According to MS2, TlAgTe2 [I-4m2] has a conventional cell volume of 220.6 Å³ and a number of formula units Z of 2. At the r²SCAN level, Rb2MnCl4 [I4/mmm] shows a unit cell volume of 412.7 Å³, a number of formula units Z of 2 and a volume per atom of 29.48 Å³. According to PBEsol, ordered Sn0.8Ge0.2Te [R-3m] has a unit cell volume (hexagonal axes, 30 atoms) of 898.8 Å³. At the PBEsol level, CrFeTe2 [P-3m1] shows a unit cell volume (4 atoms) of 73.87 Å³. According to r²SCAN+U, rhombohedral perovskite LaCoO3 has a unit cell volume (hexagonal axes) of 334.8 Å³ and a number of atoms in the cell of 30. According to PBEsol, Sc8Al3InSe4 [R-3m] has a unit cell volume (hexagonal axes, 48 atoms) of 998.1 Å³. At the PBEsol level, Ta3CN2 [Amm2] shows a unit cell volume of 130.2 Å³ and a number of formula units Z of 2. At the PBE level, CsNi2PdS4 [Cmmm] shows a conventional cell volume (Z = 2) of 413.4 Å³. According to PBEsol, TiNbRu2 [P4/mmm] has a volume of the conventional unit cell (4 atoms) of 58.98 Å³. According to PBEsol, Pd4Ag3AuZn2 [Amm2] has a conventional cell volume of 301.0 Å³ and a number of atoms in the cell of 20. At the r²SCAN+D4 level, hexagonal GaTe [P63/mmc] shows a volume of the unit cell of 245.3 Å³ and a number of formula units Z of 4. At the MACE-MPA-0 (machine-learned potential) level, ScAlPb4Nb2O12 [Amm2] shows a unit cell volume (40 atoms) of 543.9 Å³.